When ZrMoGe [Pnma] is calculated with DFT-r2SCAN, the energy released on F2 uptake is 9.29 eV per molecule and the gravimetric F2 uptake in the first step is 29.3 %.